Computed values

When the (10-12) surface plane of Zr3AlC2 MAX phase (a half layer of Al2C2 termination above Zr) is calculated with DFT-r2SCAN, the outer atoms move out from slab middle (Al) is -1.42 Å and the outer atoms move out from slab middle (C) is -0.35 Å. When Ta2TeSe2 [P2_1/m, monoclinic] is calculated with DFT-r2SCAN, the wavelength (dip in reflectance) is 740 nm and the reflectance (dip in reflectance) is 33 %. We ran DFT-r2SCAN on the 193Ir Mössbauer spectrum of CoIr3 [I4/mmm] and found that its mean isomer shift against Ir metal is 0.34 mm/s. When SrCoPd [Imma, orthorhombic] is calculated with DFT-r2SCAN, the density is 7.26 g/cm³, the energy above competing phases is 278 meV/atom, the cohesive energy is 3.67 eV/atom and the states at Fermi level is 0.39 per eV per atom. When a molybdenum-on-tellurium antisite defect (Mo_Te) in 3R-molybdenum ditelluride (crystallographic site 3a located at 0, 0, 0.42) is calculated with r²SCAN+rVV10 with HSE06 band edges (remark: further charges may be stable), the unpaired electrons (charge +2) is 0.00, the unpaired electrons (charge +1) is 1 and the unpaired electrons (charge -1) is 1. When a BeTe(110)/CuBr(110) stack is calculated with DFT-HSE06 (remark: not checked against measurements), the valence offset (film less substrate) is 0.71 eV and the conduction offset (film less substrate) is 0.91 eV. When Ti2Ta4Nb [P-1, triclinic] is calculated with DFT-r2SCAN, the shear modulus is 49.1 GPa, the Young's modulus is 134 GPa, the Poisson ratio is 0.37, the density is 12.2 g/cm³, the hydrostatic bulk modulus is 168 GPa and the universal anisotropy index is 0.28. When MgSc2Pd3 [P4/mmm, tetragonal] is calculated with DFT-HSE06, the volume is 17.4 Å³/atom. We ran a search for hops corrected in HSE06 (with a learned potential, which alone relaxed some or all structures) on orthorhombic manganese orthovanadate and found that its migration barrier for interstitial H along the easiest path, by HSE06 is 0.494 eV. We ran RPA@r²SCAN on MoO2 [Fm-3m] and found that its energy relative to the Pa-3 structure is -99.01 meV/atom. When Re5Fe [Cmmm, orthorhombic] (lattice parameters set to Mn5Fe values) is calculated with DFT-r2SCAN (remark: doubtful: two programs disagree under PBEsol), the density of states within about 0.2 eV of the Fermi level is 0.886 states/eV per atom. We ran DFT-HSE06 on Ag2As3 [C2/m, monoclinic] and found that its theoretical least direct gap is 1.12 eV and its theoretical band gap with spin-orbit coupling is 0.76 eV. When NaV3O7 [Pmn2_1, orthorhombic] is calculated with r²SCAN+U, the shear modulus is 26 GPa and the Young's modulus is 65 GPa. When CASN [P2_1, monoclinic] is calculated with DFT-r2SCAN (remark: signs depend on the cell's orientation), the second-harmonic coefficient (d22) is -2.02 pm/V, the second-harmonic coefficient (d23) is 1.18 pm/V, the second-harmonic coefficient (d16) is 1.07 pm/V and the second-harmonic coefficient (d14) is -0.48 pm/V. When Sr vacancy in Sr2CoTaO6 [Fm-3m] (in the growth that favours it most) is calculated with r²SCAN with HSE06 band edges (remark: further charges may be stable), the formation energy with Fermi level in mid gap is 2.03 eV. When ordered LiNbSe1.5S0.5 [P3m1, trigonal] (+3% [11-20] uniaxial strain) is calculated with PET-OMAD-S+D3(BJ) (machine-learned potential), the volume is 16.4 Å³/atom.